Simulation summary

- ordered K₀.₅Na₀.₅Au₂ (F4̄3m), pair: K Na: a learned potential, in random cells that it relaxed and DFT didn't ordering energy from a machine-learning potential, with cells relaxed by the potential rather than by DFT -6 meV atom⁻¹